First-principles data

crystal, symmetry, functional, result
Na3CoMn3S8, R-3m, r²SCAN, quadrupole coupling size (Co) 4.78 MHz; highest NQR line (Co) 1.02 MHz; field gradient Vzz (Mn) -1.32 ×10²¹ V/m²; field gradient's asymmetry (Mn) 0.77; quadrupole coupling size (Mn) 10.6 MHz; highest NQR line (Mn) 2.90 MHz
Sr6MgIn, I4/mmm, r²SCAN, quadrupole coupling size (In) 42.4 MHz; highest NQR line (In) 7.07 MHz